Compound; Symmetry; Case; Method; Remark; Result; observed
Ce2 Mn1 Se6 Tl2; #12; -; r²SCAN+rVV10 shifted to the HSE06 gap; -; "long-wavelength refractive index 3.03; ion-clamped dielectric constant 9.16; real part of the complex refractive index at 589 nm 2.95; zero-frequency electronic birefringence Δn(0) 0.195; double refraction for 589 nm light 0.506; energy at which direct absorption first reaches 1 per micrometre 1.25 eV"; -
GaS; R-3m; -; r²SCAN+rVV10; -; bulk elastic modulus 36 GPa; GaS (P63/mmc): bulk modulus = 37 GPa
AgVO3·H2O; #62; Si atom occupying a vanadium lattice site (Si_V); r²SCAN+rVV10 with HSE06 band edges; further charges may be stable; "ZPL (e⁻ capture at q = 0) 1.99 eV; relaxation energy E_rel (electron capture, initial charge 0) 0.50 eV; mean phonon energy of the q → q − 1 electron-capture transition with q = 0 113 meV; classical barrier for nonradiative electron capture in the 0 charge state 1.09 eV; luminescence peak if a centre of charge 0 captures an electron radiatively 1.49 eV; full width at half maximum of the emission band at room temperature for electron capture at charge 0 0.57 eV"; -
AgAuS2; C2/m; -; HSE06; -; calculated minimum direct energy gap 1.609 eV; -
SrCa2AsN; P4/mmm; -; r²SCAN; -; "ion-clamped dielectric constant 8.01; real part of the refractive index 2.83; birefringence magnitude 0.180; reflectance in the transparent region below the gap 0.228; electronic polarizability 19.2 Å³ per formula unit; highest infrared-active longitudinal optical mode frequency 443 cm⁻¹"; -
Ce1 F6 Na1 Ni1; #163; -; HSE06; -; calculated minimum direct band gap 4.40 eV; -
Eu4 Li1 O12 Ti3; #2; -; HSE06; -; calculated Eg (one spin channel) 3.70 eV; -
Cs1 F8 Np1 Rb2; #119; -; r²SCAN; -; magnetic moment at the Np site 1.80 μ_B; -
C2 In1 Mn4 Zn1; #187; -; r²SCAN; -; total magnetic moment per atom 0.0 μB/atom; -
Al3 Pt4 Zr1; #166; -; r²SCAN; -; "ε′(633 nm) -4.9; imaginary permittivity ε″ at 633 nm 17"; -
Ga4 O8 Si1; #12; Ga antisite on the Si site (Ga_Si); HSE06; further charges may be stable; "acceptor ionization energy (0/-) 0.77 eV; charge-state transition level (0/-) under the CBM 3.83 eV"; -
Pt3 Rh8; #12; -; r²SCAN; -; "spectral extent of optical hyperbolicity 0.00 eV; absorptive part ε2 of the interband dielectric function averaged from 800 to 2500 nm 62"; -